DFT results

Formula; Space group; Theory; Result
AuVHf2; Imm2; r2SCAN; "cell volume V 910.1 Å³; number of formula units Z 12"
ZnPb2Ge2O7; P-421m; r2SCAN; "cell volume V 366.4 Å³; number of atoms in the cell 24"
MnTi4Te4; I4/m; MACE-MPA-0 (machine-learned potential); "cell volume V 387.7 Å³; number of atoms in the cell 18"
Bi3P; Cm; AM05; cell volume V (Z = 2) 241.5 Å³
PtTi4N3; P63/mmc; r2SCAN; "cell volume V 177.3 Å³; number of atoms in the cell 16"
La2GeSe; I41/amd; r2SCAN; "cell volume V 478.1 Å³; number of formula units Z 4"
Sr2Ge; Fm-3m; r2SCAN; cell volume V (12 atoms) 447.1 Å³
Li2MgGeS4; Pmn21; r2SCAN; "cell volume V 332.6 Å³; number of atoms in the cell 16; volume per atom 20.79 Å³"
Ge3Si2O(PO4)6; P-31c; r2SCAN; cell volume V (Z = 2) 910.1 Å³
AgCu3Bi3; I4mm; MACE-MPA-0 (machine-learned potential); "cell volume V 301.4 Å³; number of formula units Z 2"
Ag4SiCO6; C2; PBE; "cell volume V 389.9 Å³; number of atoms in the cell 24"
cubic FeGe; -; RPBE; "cell volume V 104.1 Å³; number of atoms in the cell 8; volume per atom 13.01 Å³"
Ti2Si3C3Sn2; P3m1; rev-vdW-DF2; "cell volume V 154.4 Å³; number of atoms in the cell 10"
CaTaO3; Pm-3m; optB88-vdW; "cell volume V 64.48 Å³; number of atoms in the cell 5"
Na2S; P42/mnm; r2SCAN; "cell volume V 163.7 Å³; number of formula units Z 2"
FeMoCa; Pmmn; r2SCAN; cell volume V (Z = 12) 846.7 Å³